Y2MgZn2 [Cmmm] / r²SCAN / elastic tensor component C44: 23.4 GPa / elastic tensor component C55: 48.6 GPa / elastic tensor component C66: 48.4 GPa
tetragonal Sr2Cs2PAs [P4mm], biaxial ε∥ = -0.75%, (001) plane / PBEsol / energy difference ΔE with respect to the unstrained lattice: 0.508 meV atom⁻¹ / mean biaxial stress (tension positive): -0.255 GPa
tetragonal Au3SrGe [P4/nmm] / r²SCAN / DOS at EF with SOC: 0.42 per eV per atom
Sr6Te3S2Se [C2] / r²SCAN+D3(BJ)-ATM / E_f: -2.2 eV per atom
tetragonal Bi2LuO4At [P4/mmm], Pb atom occupying a Bi lattice site (PbBi), 1 out of 8 / r²SCAN+rVV10 (remark: doubtful) / net μ_spin per cell: 0.324 μ_B / largest local spin magnetic moment μ_spin: 0.082 μ_B
C24H12B2N4S4 [P-1] / r²SCAN+rVV10 / N 2p PDOS per atom integrated over occupied states: 3.5 / normalized first moment of the occupied N 2p projected density of states about the VBM: -3.84 eV / S 3p PDOS per atom integrated over occupied states: 4.0 / normalized first moment of the occupied S 3p projected density of states about the VBM: -3.07 eV
tetragonal Zn3Mg2SeS4 [I-4m2], calculated at 300 K / r²SCAN / median free path of the heat carriers: 110 nm / median group velocity vg of the heat carriers: 2.5 km/s / median τph (heat carriers): 45 ps
orthorhombic BaMo2O11Se2 [Cmc21], calculated at 300 K / r²SCAN / median group velocity vg of the heat carriers: 1.9 km/s
Ag4Zn3Al [P4/mmm] / r²SCAN / ρλ figure of merit along the worst transport axis: 11.6 ×10⁻¹⁶ Ω m²
monoclinic La2(C4O4)(SO4)2·4H2O [P21/c] / r²SCAN+rVV10 / mn* at 23° to the bc-plane normal: 9.2 mₑ / me* along b: 10 mₑ
LaxSc1−xVO4 (x = 0.125) [I41/amd], disordered solid solution / HSE06 / calculated Eg (with SOC): 4.14 eV / calculated band-gap bowing: 0.70 eV
tetragonal PbSrSe2 [P4/mmm] / PET-OMAD-S (machine-learned potential) / cell volume per atom: 29 Å3/atom